DFT results

NaPd4As3 (space group #44) by DFT-r2SCAN -> real permittivity ε′ at 633 nm -1.9, imaginary relative permittivity (2nk) at 633 nm 18
Cr4SnSe8 (space group #166) by DFT-r2SCAN -> max. phonon frequency 264 cm-1, average phonon frequency 149 cm-1, first-moment Debye temperature 286 K, largest gap in the phonon spectrum 0 cm-1, ZPVE 27.7 meV atom⁻¹, mass-specific isochoric heat capacity at 298 K 0.322 J g⁻¹ K⁻¹
HfNi4Si2 (space group #136) by DFT-r2SCAN -> closest Ni–Si contact distance 2.28 Å, closest Hf–Si contact distance 2.74 Å
alpha-quartz SiO2 (space group #154), carbon atom occupying an oxygen lattice site next to a hydrogen interstitial defect by DFT-HSE06 -> transition level ε(0/+) measured from the VBM 1.59 eV, transition level ε(0/+) measured down from the CBM 6.19 eV, transition level ε(-/0) measured from the VBM 5.16 eV, transition level ε(-/0) measured down from the CBM 2.63 eV
LaMg2Zn2Ga2 (space group #166) by DFT-r2SCAN -> L* (CIELAB colour) 80, color coordinate a* -2, CIELAB b* -1, chroma C* 3
Ti5Te6Se2 (space group #12) by r²SCAN+rVV10 -> largest sphere-integrated spin magnetic moment 0.66 Bohr magnetons
C9H24Ga2N2 (space group #13) by DFT-HSE06 -> calculated VBM–CBM gap 6.12 eV
TlLuBeS3 (space group #63) by DFT-r2SCAN -> electric field gradient Vzz at Tl 4.20 ×10²¹ V/m², quadrupole asymmetry parameter for thallium 0.74, electric field gradient Vzz at Lu 9.86 ×10²¹ V/m², quadrupole asymmetry parameter for lutetium 0.27, magnitude of e²qQ/h at the Lu site 832 MHz, frequency of the uppermost Lu NQR line 177 MHz
Ir3Ge4 (space group Pnma) by DFT-r2SCAN -> occupation n_5d per Ir atom 8.1, EF-referenced center of mass of the occupied Ir 5d partial DOS -3.43 eV, occupation n_4s per Ge atom 1.4, EF-referenced center of mass of the occupied Ge 4s partial DOS -9.66 eV, occupation n_4p per Ge atom 2.6, EF-referenced center of mass of the occupied Ge 4p partial DOS -4.79 eV
Ba2Cu3O4Cl2 (space group I4/mmm), (103) surface, ending in half a plane of Cu over O2Cl by DFT-r2SCAN -> Δz of surface Cu (positive away from the slab center) 0.02 Å
LaSc3As4Se4 (space group #6), +2.25% biaxial strain in the (010) plane, other dimensions held by DFT-PBEsol -> elastic strain energy 11.35 meV atom⁻¹, direction-averaged in-plane stress σip (positive for tension) 3.796 GPa
MnFe5Ge3 (space group #162) by DFT-r2SCAN -> electric field gradient Vzz at Ge 4.59 ×10²¹ V/m², quadrupole asymmetry parameter for germanium 0.69, magnitude of e²qQ/h at the Ge site 21.7 MHz, frequency of the uppermost Ge NQR line 3.48 MHz
rhombohedral DyOF, oxygen on the fluorine site, in the growth that favours it most by r²SCAN with HSE06 band edges -> energy of formation for net charge -1 with the electron chemical potential at the VBM 2.60 eV
LaCuOSe (space group #129) by GW (G₀W₀@r²SCAN) -> Z_VBM 0.74, QP weight at the CBM 0.80
C12H14N2O2S (space group #4) by DFT-HSE06 -> calculated VBM–CBM gap 4.69 eV
AsSO5 (space group P-1) by DFT-HSE06 -> calculated minimum direct energy gap 3.03 eV, bandgap calculated with spin–orbit coupling (SOC) 3.02 eV